LaPoCl (space group No. 129) | hybrid DFT (HSE06) | calculated E_g 0.93 eV
CeMg2Rh3 (space group No. 164) | DFT (r2SCAN) | distance between the nearest magnesium and rhodium atoms 2.65 Å | distance between the nearest cerium and rhodium atoms 2.76 Å
Cu2AuIn (space group P4/mmm) | MACE-MPA-0 (machine-learned potential) | formation energy -0.04 eV/atom
MnZrSe3 (space group No. 12) | DFT (r2SCAN) | hole mass 12° off [101] 0.46 m_0 | effective hole mass parallel to b 1.1 m_0 | hole mass 12° off [10−1] 1.1 m_0
GeSiON2 (space group P21) | DFT (r2SCAN) | bulk modulus B 104 GPa
coesite (SiO2) (space group No. 15), aluminum-on-silicon substitution, site 8f at 0.22 0.41 0.46 | hybrid DFT (HSE06) (remark: further charges may be stable) | (−/0) acceptor level above the valence band 1.19 eV | (−/0) acceptor level below the conduction band 6.51 eV
Pmmn Cu3Ge(001) contact to P63mc ZnO(10-10) | r2SCAN+rVV10 with HSE06 band edges (remark: this method failed a lab check: a barrier's change between two metals on one substrate) | Φ_Bn 0.225 eV | Φ_Bp 2.30 eV
Ir4ZnAl3 (space group No. 47) | DFT (r2SCAN) | unscreened Drude ħω_p 5.54 eV | lowest of the three principal unscreened plasma energies 5.34 eV | lowest plasmon frequency 23.91 eV | solar absorptance of an opaque sample 46 % | light transmittance τ_v of a 10 nm layer 32 % | width of the hyperbolic frequency range 0.00 eV
InNbO4 (space group No. 13), tungsten-on-niobium substitution | hybrid DFT (HSE06) | FWHM at 300 K of the luminescence from hole capture by a centre of charge 0 0.68 eV
La2Pd3ZnAl4 (space group P-4m2) | DFT (r2SCAN) | N(E_F) 0.77 per eV per atom
ZnMn(SeO4)2 (space group I-4m2) | r2SCAN + spin-orbit coupling | E_MCA 0.012 meV per magnetic atom
wurtzite AlSb, hydrogen interstitial, in the growth that favours it most | r2SCAN+rVV10 with HSE06 band edges | formation energy at the VBM for charge state +1 1.52 eV | formation energy at the VBM for charge state -1 2.37 eV